[PET-OMat-S (machine-learned potential)] Mg4ZnGa [I422]: formation energy = -0.08 eV/atom
[r²SCAN+rVV10] Te2O2I7Br [#1]: formation energy = -0.49 eV/atom
[MS-PBEl] IrPtAg2Cu6 [#6]: formation energy = 0.05 eV/atom
[r²SCAN] LaYIr2B2N2 [#99]: formation energy = -1.25 eV/atom
[HSE06] CdInSbTe [R3m]: formation energy = -0.39 eV/atom
[r²SCAN+rVV10] MgCoCuZn2As3 [#1]: formation energy = -0.24 eV/atom
[r²SCANh] Sr8Bi12O25 [#25]: formation energy = -1.92 eV/atom
[r²SCAN] SrRuTaO6 [#149]: formation energy = -2.43 eV/atom
[r²SCAN] Zr5N6 [#12]: formation energy = -1.84 eV/atom
[PBEsol] CaZrBi2 [#166]: formation energy = -0.60 eV/atom
[BEEF-vdW] TaPt [#63]: formation energy = -0.49 eV/atom
[r²SCAN+rVV10] RaSnF4 [#129]: formation energy = -3.35 eV/atom